With r2SCAN, we obtain for YSc<sub>2</sub>RhPd<sub>2</sub>Sn<sub>3</sub> (Amm2, #38) a conventional cell volume (Z = 2) of 358.4 Å³.